First-principles data

Compound  Symmetry  Theory  Result
β-PbO2  P4_2/mnm  GGA-PBEsol  unit cell volume 85.16 Å³; number of atoms in the cell 6; volume per atom 14.19 Å³
Al6Se5S  Cm  PBE+D3(BJ)  unit cell volume (24 atoms) 577.4 Å³; volume per atom 24.06 Å³
SnCSi6  P-42m  GGA-PBEsol  unit cell volume (Z = 1) 148.3 Å³
CuNdO2  I4_1/amd  MACE-MPA-0 (machine-learned potential)  unit cell volume (Z = 4) 246.1 Å³
Ge3Si  P3m1  GGA-PBEsol  unit cell volume 87.92 Å³; number of formula units Z 1
Pb4SSeTe2  C2/m  PET-OMAD-S (machine-learned potential)  unit cell volume 481.9 Å³; number of formula units Z 2
Li2CuNpSe4  P2/m  r²SCAN  unit cell volume 168.9 Å³; number of formula units Z 1
LuIr4B4  I4_1/acd  r²SCAN  unit cell volume 846.0 Å³; number of formula units Z 8
CoGe  Pnma  PET-OMat-S (machine-learned potential)  unit cell volume 106.5 Å³; number of formula units Z 4
Ca2NH  Fd-3m  r²SCAN  unit cell volume (Z = 16) 1018 Å³
Cd5SSe4  I-4m2  r2SCAN+rVV10  unit cell volume (20 atoms) 553.7 Å³
CrFe5Ir2N2  I4/mmm  PET-OMat-S (machine-learned potential)  unit cell volume 221.8 Å³; number of formula units Z 2
Ag2Zn2SiO5  P1  r²SCAN  unit cell volume (80 atoms) 1018 Å³; volume per atom 12.73 Å³
GeSi2O6  C2  rigid-ion Morse (force field)  unit cell volume 247.3 Å³; number of formula units Z 2
GdRhH6  R-3m  revM06  unit cell volume (hexagonal axes) 204.9 Å³; number of formula units Z 3
Cs2K2TeO5  P4_2/mnm  r2SCANh  unit cell volume (Z = 4) 805.6 Å³; volume per atom 20.14 Å³
CoCu  Cmmm  EAM (force field)  unit cell volume (16 atoms) 183.1 Å³; volume per atom 11.45 Å³
Sn3P2Se6  P-3  r2SCAN-L  unit cell volume (Z = 1) 305.0 Å³; volume per atom 27.73 Å³
CuAuZnPbSe4  I-4  PET-MAD-S 1.6 (machine-learned potential)  unit cell volume (16 atoms) 407.5 Å³
RbCs2P  Fm-3m  MACE-MPA-0 (machine-learned potential)  unit cell volume (Z = 4) 638.6 Å³; volume per atom 39.91 Å³
In2AlAs3  I-4m2  GGA-PBEsol  unit cell volume 315.6 Å³; number of atoms in the cell 12
TaCu  P4/nmm  r²SCAN  unit cell volume (Z = 2) 59.97 Å³
Ca2Hg5In  Pmmn  r²SCAN  unit cell volume (Z = 2) 390.6 Å³
IrWO4  I4_1md  SevenNet-0 (machine-learned potential)  unit cell volume (Z = 4) 279.4 Å³; volume per atom 11.64 Å³